Calculated properties

formula  space group  theory  result
Nb2VSe6 (niobium vanadium selenide)  P-1, triclinic  r2SCAN+rVV10  unit cell volume 205.1 Å³; number of atoms in the cell 9
Sr2As2O3Se2  C2/c, monoclinic  DFT-r2SCAN  unit cell volume (36 atoms) 831.2 Å³